First-principles data

2H-AlP was studied in HSE06@PBE, where its calculated band gap Eg equals 2.67 eV. Measurements on AlP (phase not stated) find a band gap of 2.5 eV (rounded value).
Within HSE06@PBE, monoclinic AlGaIn2S5O (space group Cm) is found to have a calculated band gap Eg of 1.55 eV.
trigonal ordered Na0.5Li0.5CdSb (space group P3m1) was studied in HSE06, where its calculated band gap Eg equals 0.50 eV.
Within DD-r2SCANH, monoclinic Ca2BN5 (space group C2/m) is found to have a calculated band gap Eg of 5.29 eV.
TlCuHgSe2 (space group Pnma) was studied in HSE06, where its calculated band gap Eg equals 0.93 eV.
matlockite-type BiOI was studied in r2SCAN, where its calculated band gap Eg equals 1.88 eV. As measured, it has a band gap of 1.86 eV.
Pb2GaCl7 (space group Pmn21) was studied in HSE06, where its calculated band gap Eg equals 4.82 eV.
Within HSEsol, tetragonal TiLi2SiO5 (space group P4/nmm) (+1.5% biaxial strain in the (001) plane) is found to have a calculated band gap Eg of 5.07 eV.
Within r2SCAN, hexagonal HfLi2N2 (space group P63mc) is found to have a calculated band gap Eg of 1.60 eV.
Within r2SCAN, tetragonal PaAs2 (space group P4/nmm) is found to have a calculated band gap Eg of 0.00 eV.
Cs2SnF6 (space group P-3m1) was studied in HSE06, where its calculated band gap Eg equals 8.05 eV.
Within vdW-DF-C09, L12 InPt3 (-1.5% biaxial strain in the (001) plane) is found to have a calculated band gap Eg of 0.00 eV. When unstrained InPt3 (Cu3Au type, Pm-3m) is measured, the band gap is 0 eV (a metal, no gap).
rhombohedral InSiSe3 (space group R-3) was studied in evGW0, where its calculated band gap Eg equals 1.98 eV.
Na2Ga2As2O (space group P-6m2) was studied in HSE06, where its calculated band gap Eg equals 1.54 eV.
trigonal WTiC (space group P3m1) was studied in PBE, where its calculated band gap Eg equals 0.00 eV.
trigonal VAl2SbO8 (space group P3m1) (1 + 1 superlattice) was studied in HSE06, where its calculated band gap Eg equals 4.67 eV.